First-principles data

r2SCAN+rVV10 run on Hf3Si2 [P4/mbm] finished: work of adhesion to MgO(001) by r2SCAN+rVV10 = 1.64 J/m²
DFT (r2SCAN) run on trigonal BaGaSnH [P3m1, No. 156] finished: highest phonon frequency = 1308 cm-1, highest longitudinal phonon frequency at gamma = 1293 cm-1, mean phonon frequency = 318 cm-1, Debye temperature of the mean phonon frequency = 609 K, widest phonon gap = 549 cm-1, zero point energy = 59.1 meV/atom